Calculated properties

1. V2O5 (space group Cmm2), element: Li: r²SCAN Li intercalation capacity 142 mAh/g